Calculated properties

According to r²SCAN, tetragonal LaPdCuGa2 [I-4m2] has a reflectance (λ = 450 nm) of 41 %, a reflectance (λ = 550 nm) of 50 %, a reflectance (λ = 633 nm) of 60 % and a reflectance (λ = 650 nm) of 61 %.

According to r²SCAN+rVV10, beta-Ti(H2PO4)(PO4) has a slope of Eg versus pressure of 45.0 meV/GPa, a theoretical volume deformation potential of the band gap aV of -1.81 eV, a theoretical slope of the minimum direct gap vs. ln(V/V0) of -2.18 eV and a bulk modulus of 40.1 GPa.

According to r²SCAN, orthorhombic Ba3Zn2In3 [Cmcm] has a Ba 5p orbital occupancy per atom of 6.0, a barycentre of the filled part of the Ba 5p band referenced to the Fermi energy of -13.96 eV, a Zn 3d orbital occupancy per atom of 10, a barycentre of the filled part of the Zn 3d band referenced to the Fermi energy of -7.16 eV, an In 5s orbital occupancy per atom of 1.6 and a barycentre of the filled part of the In 5s band referenced to the Fermi energy of -5.17 eV.

At the SOGGA11 level, hexagonal VCu3 [P6_3/mmc] (remark: not the ground state) shows an E_f of 0.19 eV/atom.

At the HSE level, rock-salt TiC [Fm-3m] (uniaxially strained by +1% along [110]) shows a density of states N(E) averaged over approximately EF ± 0.2 eV of 0.093 states/eV per atom.

According to r²SCAN+rVV10, monoclinic Li2NpSbTe4 [P2/m] has an electron band mass of 0.31 m₀.

At the r²SCAN level, β-CaB4O7 shows an elastic constant C44 of 119 GPa, an elastic constant C55 of 115 GPa and an elastic constant C66 of 104 GPa.

According to r²SCAN+rVV10, monoclinic Cs3AlAs2 (10-1) [P2_1/c] (Cs termination above Cs and 2 Cs) has a surface formation energy of 0.28 J/m².